Simulation summary

DFT-r2SCAN predicts that La$_2$Rh$_4$AsP$_3$ [P-4m2, tetragonal] has a net magnetic moment per formula unit of 0.00 μB. r2SCAN-L gives Ba$_2$Pt$_3$Ag$_6$Cd$_8$ [R-3m, rhombohedral] a magnetic moment of 0.00 μB/formula unit. DFT-r2SCAN gives Cu$_2$SbNi$_3$O$_8$ [P6$_3$mc, hexagonal] (remark: another spin order may be lower) a magnetic moment per formula unit of 6.33 μB. DFT-HSE06 gives Rh$_7$Co [I4/mmm, tetragonal] a total magnetic moment of 0.00 μB/formula unit. r2SCAN+D4 gives scandium(III) bromide [R-3, rhombohedral] a magnetic moment of 0.00 μB/formula unit. r2SCAN+rVV10 predicts that AlIrBr6 [C2] has a total spin moment per formula unit of 0.00 μB. TASK gives cesium trichlorovanadate(II) [P6$_3$/mmc, hexagonal] (remark: other calculations of this phase find no net moment) a net moment per formula unit of 3.00 μB. DFT-r2SCAN gives Bi2Fe4O9 [Pbam] a magnetic moment of 0.00 μB/formula unit. DFT-PBEsol predicts that MnAg3 [P4/mmm] has a net moment per formula unit of 0.00 μB. DFT-r2SCAN predicts that PaOS [P4/nmm, tetragonal] has a magnetic moment of 0.00 μB/formula unit. r2SCAN+rVV10 gives lithium aluminum diselenide [I-42d, tetragonal] a net moment of 0.00 μB per formula unit. r2SCAN+rVV10 predicts that Ni$_4$Bi$_3$ [Cmcm, orthorhombic] has a magnetic moment per formula unit of 0.00 μB. DFT-r2SCAN predicts that CoPt$_4$Zn [P4/mmm, tetragonal] has a total magnetic moment per formula unit of 2.83 μB. DFT-r2SCAN gives ZnIn$_2$SnN$_4$ [Pmn2$_1$, orthorhombic] a total spin moment of 0.00 μB per formula unit. HSE06+D3 predicts that Cd$_3$Te$_2$S [P3m1, trigonal] has a total spin moment of 0.00 μB per formula unit. DFT-r2SCAN gives MnPd$_{12}$Bi$_3$ [P4/mmm, tetragonal] a magnetic moment of 0.00 μB per formula unit.